Computed values

trigonal O6PbRu2 in P-31m was studied in SOGGA, where its conventional cell volume equals 117.7 Å³ and its number of formula units Z equals 1.
Within DFT-HSE06, tetragonal Ga14O33Sr12 in I-4 is found to have a conventional cell volume of 2011 Å³ and a number of formula units Z of 2.
tetragonal ScTiZn2 in P4/mmm was studied in DFT-r2SCAN, where its conventional cell volume (4 atoms) equals 67.56 Å³.
orthorhombic Au2HfTiW4 in Pmma was studied in DFT-r2SCAN, where its unit cell volume equals 268.3 Å³, its number of atoms in the cell equals 16 and its volume per atom equals 16.77 Å³.
tetragonal GaN4Sc3 in P4/mmm was studied in DFT-PBEsol, where its cell volume equals 86.68 Å³ and its number of formula units Z equals 1.
Within DFT (LDA), tetragonal GaLi2Te4Tl in I-4 is found to have a unit cell volume of 486.0 Å³ and a number of atoms in the cell of 16.
tetragonal PdPtSe2 in P4_2/m was studied in DFT-HSE06, where its unit cell volume equals 315.8 Å³ and its number of atoms in the cell equals 16.
Within DFT-r2SCAN, monoclinic C3CaHf8N7Sm in P2/m is found to have a cell volume V of 249.6 Å³ and a number of atoms in the cell of 20.
orthorhombic Mo3TaTi2 in Cmmm was studied in DFT-r2SCAN, where its unit-cell volume equals 192.6 Å³ and its number of formula units Z equals 2.
trigonal AlIn5N6 in P3m1 was studied in DFT-PBEsol, where its unit cell volume (Z = 1) equals 175.5 Å³.
monoclinic FeO8Sb2V in P2 was studied in r2SCAN+U, where its cell volume V equals 130.7 Å³, its number of formula units Z equals 1 and its volume per atom equals 10.89 Å³.
AgInSiSe4 in I-4 was studied in PET-OMat-S (machine-learned potential), where its unit cell volume (14 atoms) equals 376.7 Å³ and its volume per atom equals 26.90 Å³.
tetragonal CdTe2Zn in P-4m2 was studied in DFT-PBE, where its volume of the unit cell equals 129.0 Å³ and its number of atoms in the cell equals 4.
Within PET-MAD-S 1.6 (machine-learned potential), orthorhombic NiSi2Ti in Pmn2_1 is found to have a cell volume of 102.1 Å³ and a number of formula units Z of 2.
monoclinic C4HfMo2Zr in C2/m was studied in MACE-MPA-0 (machine-learned potential), where its unit cell volume equals 183.1 Å³, its number of formula units Z equals 2 and its volume per atom equals 11.45 Å³.
trigonal Al2BiO6Sc in P-3m1 was studied in DFT-PBE, where its unit cell volume (10 atoms) equals 118.7 Å³.
monoclinic AlO14Sc2Si4Y in C2 was studied in DFT-PBEsol, where its unit cell volume (44 atoms) equals 499.7 Å³.
tetragonal Ba2NbS2Se2 in I4/mmm was studied in TPSS, where its unit-cell volume equals 384.0 Å³ and its number of atoms in the cell equals 14.
Within DFT-r2SCAN, Zr2CoPdZn in P21/m is found to have a volume of the unit cell (Z = 2) of 169.4 Å³.
orthorhombic GaLa2Pd9 in Cmmm was studied in DFT-r2SCAN, where its unit-cell volume (Z = 2) equals 440.2 Å³.
Within DFT-r2SCAN, orthorhombic CoHf3 in Cmcm is found to have a unit-cell volume (16 atoms) of 306.9 Å³.
Within DFT-r2SCAN, tetragonal Ge3LaRh in I4mm is found to have a cell volume V of 198.5 Å³ and a number of atoms in the cell of 10.
orthorhombic CsI3 in Pnma was studied in DFT-PBE, where its volume of the conventional unit cell (Z = 4) equals 853.4 Å³ and its volume per atom equals 53.34 Å³.
trigonal Se was studied in MACE-MPA-0+D3(BJ) (machine-learned potential) (remark: doubtful: it relaxed to a cell whose proportions differ from the given one's by over 8%), where its volume of the unit cell equals 86.17 Å³, its number of atoms in the cell equals 3 and its volume per atom equals 28.72 Å³.
orthorhombic CuH4InRb2 in Amm2 was studied in DFT-r2SCAN, where its cell volume equals 348.5 Å³ and its number of atoms in the cell equals 16.
orthorhombic Al2As3Ga2N in Pmm2 was studied in PET-OMat-S (machine-learned potential), where its volume of the conventional unit cell (Z = 1) equals 158.4 Å³.
tetragonal Cl6Cs2GeSn in P4/mmm was studied in PET-OMat-S (machine-learned potential), where its unit cell volume equals 332.4 Å³ and its number of formula units Z equals 1.
Within DFT-r2SCAN, orthorhombic AlAu in P2_12_12_1 is found to have a cell volume V of 138.0 Å³, a number of formula units Z of 4 and a volume per atom of 17.25 Å³.
Within DFT (LDA), tetragonal Pb3Sr in I4/mmm is found to have a unit-cell volume of 234.6 Å³, a number of atoms in the cell of 8 and a volume per atom of 29.32 Å³.
zinc-blende BP was studied in r2SCAN+D3(BJ), where its cell volume equals 91.94 Å³ and its number of atoms in the cell equals 8.
half-Heusler NbRuSb was studied in OFR2, where its unit cell volume (Z = 4) equals 230.8 Å³.
Within DFT-r2SCAN, tetragonal BiIn2Sb in I-42d is found to have a conventional cell volume (16 atoms) of 589.6 Å³.